Formula, Symmetry, Functional, Calculated energy gap [eV]
Ga2In2N3Sb, "Pm, monoclinic", HSE, 0.00